Computed values

Compound  Symmetry  Functional  Remark  Result
YGa$_{3}$O$_{6}$  P2$_{1}$/c, #14  r2SCAN  -  total spin moment 0.00 μB/formula unit
CoIr$_{2}$Pd  R3m, #160  r2SCAN  -  total magnetic moment 0.00 μB/formula unit
SbXe$_{8}$I$_{7}$F$_{56}$  I4, #79  r2SCAN+rVV10  -  total magnetic moment 0.00 μB per formula unit
Lu$_{2}$IrIn  Fm$\bar{3}$m, #225  r2SCAN+rVV10  -  net moment per formula unit 0.00 μB
SmPd4Au5  P4/m  r2SCAN  4f moments left out  net magnetic moment 0.00 μB per formula unit
Ti$_{3}$B$_{4}$Bi$_{2}$  Immm, #71  r2SCAN+rVV10  -  net moment 0.00 μB/formula unit
Mn$_{4}$Co$_{4}$C  I4/mmm, #139  r2SCAN  -  total magnetic moment per formula unit 18.15 μB
CrMnAsF  P4/nmm  r2SCAN+rVV10  the magnetic order is undecided  total magnetic moment 0.00 μB/formula unit
Sc$_{3}$CoCu$_{2}$  Cmmm, #65  r2SCAN  -  magnetic moment 0.00 μB/formula unit
NbCrTi$_{4}$Si$_{2}$C$_{8}$  Pm, #6  HSEsol  another spin order may be lower  total spin moment per formula unit 3.00 μB
Cu2MgHfO4  Pnnm  r2SCAN  -  magnetic moment 0.00 μB per formula unit
Rb$_{2}$Zn$_{3}$S$_{4}$  Ibam, #72  HSE06  -  total magnetic moment per formula unit 0.00 μB
Fe$_{4}$CoAl  P4/mmm, #123  r2SCAN  -  magnetic moment per formula unit 12.05 μB
CoMoC2O4N2H8  P21/c  r2SCAN+rVV10  the magnetic order is undecided  total magnetic moment 3.00 μB/formula unit
Cr3Co  Cmcm  r2SCAN  doubtful; another spin order may be lower  net moment 3.06 μB/formula unit
CdSbS$_{2}$Br  C2/m, #12  HSE06+D3  -  total spin moment 0.00 μB/formula unit
Sr2GeO4  I4/mmm  r2SCAN  -  magnetic moment 0.00 μB/formula unit
HfNbN$_{2}$  P4/mmm, #123  r2SCAN+rVV10  -  net moment per formula unit 0.00 μB
Fe$_{2}$PtAl$_{3}$  P4/mmm, #123  r2SCAN  -  magnetic moment 0.25 μB per formula unit
MnGeO3  Pbca  PBE  in its own antiferromagnetic order  total spin moment 0.00 μB/formula unit
CdI2-type VBr$_{2}$  P$\bar{3}$m1, #164  LAK  not the ground state  total magnetization 3.0 μB per formula unit
Ta$_{3}$Au  P4mm, #99  r2SCAN  -  magnetic moment per formula unit 0.00 μB
Fe$_{6}$ZnGe  P4/mmm, #123  vdW-DF-cx+SOC  another spin order may be lower  net magnetic moment 13.98 μB/formula unit
Fe$_{5}$Al$_{4}$Ge  P4/mmm, #123  r2SCAN  another spin order may be lower  magnetic moment 3.70 μB/formula unit
YReB$_{4}$  Pbam, #55  r2SCAN  -  total magnetic moment per formula unit 0.00 μB
Ca$_{3}$Si$_{4}$B$_{12}$  Cmmm, #65  r2SCAN  -  magnetic moment per formula unit 0.00 μB
Hf$_{2}$CrB$_{6}$  P6/mmm, #191  r2SCAN  -  magnetic moment 2.14 μB/formula unit
Co2TiGa  Fm-3m  r2SCAN  -  total magnetic moment per formula unit 0.00 μB
ThZn$_{3}$  P6$_{3}$/mmc, #194  r2SCAN  -  magnetic moment per formula unit 0.00 μB
CuCdZn2O4  Pm  PBEsol  another spin order may be lower  net moment per formula unit 0.88 μB
A15 V$_{3}$Ir  -  r2SCAN+rVV10  -  magnetic moment 0.00 μB/formula unit
Heusler FeCo$_{2}$In  -  r2SCAN+rVV10  -  total spin moment 5.52 μB per formula unit